[r2SCAN] Zr2AlSc2N5 (space group C2/m), spin-orbit: if heavy: lowest principal value of ρe-ph at 300 K from r2SCAN with any correction for spin-orbit interaction = 18.13 μΩ-cm, ratio of worst-direction to best-direction resistivity in r2SCAN, after any SOC correction = 1.23, resistivity due to phonon scattering at 77 K, calculated with Ziman's formula = 1.10 μΩ-cm, d ln ρe-ph/dT at T = 300 K (r2SCAN, SOC-corrected where applicable) = 0.473 % per K, electron transport relaxation time τtr at 300 K (Drude model, r2SCAN, incl. any SOC correction) = 9.9 fs, bare plasma frequency from the r2SCAN functional, after any correction for spin-orbit effects = 5.04 eV
[r2SCAN] Cu2RuY3 (space group P4/mmm): lowest principal value of ρe-ph at 300 K from r2SCAN with any correction for spin-orbit interaction = 17.69 μΩ-cm